Calculated properties

Task: estimate the HSE06+BSE result for tetragonal CaO₂ (calcium dioxide) [#139].
Answer: binding energy of the lowest direct exciton 1.956 eV, energy of the lowest bright exciton 4.589 eV and refractive index at 589 nm with excitons 1.879
Measurements on it find a refractive index of 1.895 (tetragonal, at 589 nm).

Q: What does HSE06 hybrid DFT give for rhombohedral In₂AlMoO₆ [#146]?
A: The calculated least direct gap is 1.81 eV.

Q: What does r2SCAN meta-GGA give for monoclinic BeP₂O₆ (beryllium polyphosphate) [#14]?
A: The highest phonon frequency is 1402 cm-1, the highest longitudinal phonon frequency at gamma is 1402 cm-1, the mean phonon frequency is 588 cm-1, the Debye temperature of the mean phonon frequency is 1127 K, the widest phonon gap is 65 cm-1 and the zero point energy is 109.3 meV/atom.

Q: What does r2SCAN meta-GGA give for the (103) surface of NpAu2Si2 [I4/mmm] (ending in Au over Si)?
A: The moment within spheres of topmost atoms (Np) is 3.74 μB.

Q: What does r2SCAN meta-GGA give for tetragonal MnFe₃AlB₄ [#105]?
A: The volume is 8.7 Å³ per atom.

Task: estimate the r2SCAN meta-GGA result for monoclinic Zr₃NiSi₃ [#12].
Answer: states at the Fermi level 0.44 per eV per atom

Task: estimate the r²SCAN+U result for trigonal KCdNpBr₆ [#163].
Answer: nearest neighbours (Cd–Br) 2.80 Å, nearest neighbours (Np–Br) 2.92 Å and nearest neighbours (K–Br) 3.31 Å

Q: What does PET-OMat-S (machine-learned potential) give for rhombohedral ordered Hg₀.₇₅Zn₀.₂₅Se [#160]?
A: The volume is 29.0 Å³ per atom.